compound, symmetry, method, result
InAlSbAs, "P3m1, #156", SCAN, cell volume 114.7 Å³; number of atoms in the cell 4
Sn3As4, P63/m, PET-MAD-S 1.6 (machine-learned potential), unit cell volume (Z = 2) 461.8 Å³